DFT results

Ge6Se5Te (space group C2/m, no. 12) (at 2 GPa) was studied in GGA-PBEsol, where its volume equals 21.5 Å³/atom. Al5PdRhCa (space group Imm2, no. 44) was studied in r²SCAN, where its states at the Fermi level equals 0.43 per eV per atom.